First-principles data

1. Cs2Pt3NpS6 (space group Fmmm): r2SCAN+rVV10 E(VB) − E(VB−1) in the spin channel of the valence-band maximum 0.00 eV
2. TiRh2Zn (space group P4/mmm): DFT-r2SCAN 3d-projected local density of states at the Fermi level per eV per titanium atom 0.19, 4d-projected local density of states at the Fermi level per eV per rhodium atom 0.074, 3d-projected local density of states at the Fermi level per eV per zinc atom 0.004
3. TlAgCd2F8 (space group Pmmm): DFT-r2SCAN imaginary part of the interband dielectric function at 3 eV 0.12, imaginary part of the interband dielectric function at 5 eV 1.1
4. Ca2ZnAs2(130) surface (space group Cmc21): DFT-r2SCAN r2SCAN E_ads(N2, molecular) -0.24 eV
5. TiTaNbW (space group F-43m): DFT-r2SCAN ħω_p (intraband, unscreened) 5.44 eV, lowest plasmon frequency 14.44 eV, plasmonic quality factor −ε_1/ε_2 at 633 nm 0.00, solar absorptance of an opaque sample 35 %, luminous transmittance T_lum for a 10 nm thin film 28 %, average interband ε₂ between 800 and 2500 nm 38
6. delta′-NbN (space group P63/mmc), (10-10) surface: DFT-r2SCAN electron work function 3.66 eV; vs lab value: NbN (phase not stated): work function = 3.92 eV
7. Sc5Pt3 (space group P63/mcm): DFT-r2SCAN number of electrons outside the atoms per formula unit 0.16
8. Sr2Ca3Pd4 (space group P21/c): DFT-r2SCAN shortest Pd–Pd distance 2.74 Å, NN Ca–Pd separation 2.96 Å, NN Sr–Pd separation 3.22 Å
9. La2Pt3Sb (space group Fmmm): DFT-r2SCAN ρλ product along the least favorable axis 85.5 ×10⁻¹⁶ Ω m²
10. ScTiZn2 (space group Fm-3m): DFT-r2SCAN real part of the dielectric constant at a wavelength of 633 nm -1.3, imaginary part of the dielectric function at 633 nm 14
11. ordered Ba0.5Sr0.5Ga2 (space group P6/mmm): DFT-r2SCAN real part of the dielectric constant at a wavelength of 633 nm -3.1, imaginary part of the dielectric function at 633 nm 9.3
12. Pb5Sn3Br16 (space group Cm): r2SCAN+rVV10 cell volume per atom 36.2 Å³ per atom